We ran AM05 on MnFe2Co4Ni5 (Pmmm) (remark: another spin order may be lower) and found that its net magnetic moment is 16.46 μB/formula unit.

When rhombohedral NbPt2Sn2 (R3m) is calculated with r2SCAN meta-GGA, the net magnetic moment is 0.00 μB/formula unit.

We ran r2SCAN meta-GGA on CsCl-type CdSm and found that its net magnetic moment is 5.95 μB/formula unit.

We ran r2SCAN+rVV10 on orthorhombic AuCa2Sb (Pnma) and found that its net magnetic moment is 0.00 μB/formula unit.

When hexagonal AlCaGe (P6_3mc) is calculated with GGA-PBEsol, the net magnetic moment is 0.00 μB/formula unit.

When trigonal Ag7F27Fe3GaO3Zn7 (P3) is calculated with r2SCAN meta-GGA, the net magnetic moment is 0.00 μB/formula unit.

We ran GGA-PBE on hexagonal AgCuEu2Sb2 (P-6m2) (remark: another spin order may be lower) and found that its net magnetic moment is 14.02 μB/formula unit.

When trigonal BiIr2O6 (P-31m) is calculated with HSE06 hybrid DFT (remark: not the ground state), the net magnetic moment is 2.93 μB/formula unit.

When tetragonal As2BaCr2 (I4/mmm) is calculated with r2SCAN meta-GGA, the net magnetic moment is 0.00 μB/formula unit.

When orthorhombic CaMnOS (Cmc2_1) is calculated with DFT-LDA (remark: not the ground state), the net magnetic moment is 5.0 μB/formula unit.

We ran r2SCANh on Hf8Si(CN2)15N2 (P1) and found that its net magnetic moment is 0.00 μB/formula unit.

When trigonal As2CsNa5 (P3m1) is calculated with r2SCAN+rVV10, the net magnetic moment is 0.00 μB/formula unit.

When tetragonal AlMn2V (P4_2/mmc) is calculated with GGA-PBEsol (remark: doubtful; another spin order may be lower), the net magnetic moment is 1.86 μB/formula unit.

When monoclinic In16SSe15Te8 (Cm) is calculated with HSEsol, the net magnetic moment is 0.00 μB/formula unit.

We ran r2SCAN meta-GGA on orthorhombic MoO5Ra2 (Pna2_1) and found that its net magnetic moment is 0.00 μB/formula unit.

We ran r2SCAN meta-GGA on cubic GePd6Th2 (Fm-3m) and found that its net magnetic moment is 0.00 μB/formula unit.

We ran GGA-PBE on Cu2MnGaSe4 (I-4) and found that its net magnetic moment is 4.0 μB/formula unit.

We ran r2SCAN+rVV10 on Ba3HfSiSe7 (P63) and found that its net magnetic moment is 0.00 μB/formula unit.

We ran rev-vdW-DF2 on TaFeIr2 (I-4m2) (remark: not the ground state) and found that its net magnetic moment is 0.74 μB/formula unit.

We ran r2SCAN+rVV10 on NbI4Cl (I4) and found that its net magnetic moment is 0.00 μB/formula unit.

When CaO (Pm-3m) is calculated with r2SCAN+rVV10, the net magnetic moment is 0.00 μB/formula unit.

When trigonal CuOsRe3 (P-3m1) is calculated with r2SCAN meta-GGA, the net magnetic moment is 0.00 μB/formula unit.

We ran DFT-LDA on cubic Ba2InO6Ru (Fm-3m) (remark: not the ground state) and found that its net magnetic moment is 2.90 μB/formula unit.

When rhombohedral AgSe3Y4 (R-3m) is calculated with r2SCAN+rVV10, the net magnetic moment is 0.00 μB/formula unit.

We ran PBE+U on Sr2LaNi4O8 (Amm2) (remark: another spin order may be lower) and found that its net magnetic moment is 3.50 μB/formula unit.

When rhombohedral Co7Mo6 (R-3m) is calculated with N12, the net magnetic moment is 1.67 μB/formula unit.

When tetragonal CuLi3N2Sr (I4_1md) is calculated with r2SCAN meta-GGA, the net magnetic moment is 0.00 μB/formula unit.

We ran r2SCAN+rVV10 on orthorhombic F7GeY (Pmmn) and found that its net magnetic moment is 0.00 μB/formula unit.

We ran r2SCAN meta-GGA on Na6Cr2O7 (Pc) (remark: another spin order may be lower) and found that its net magnetic moment is 4.00 μB/formula unit.

When fluorite-type plumbic oxide is calculated with r2SCAN meta-GGA, the net magnetic moment is 0.00 μB/formula unit.

We ran r2SCAN meta-GGA on tetragonal Mg3Ni2O6 (I4/mmm) (remark: another spin order may be lower) and found that its net magnetic moment is 2.00 μB/formula unit.

When monoclinic CrGaSe3 (P2_1/m) is calculated with BEEF-vdW (remark: other calculations of this phase find no net moment), the net magnetic moment is 3.0 μB/formula unit.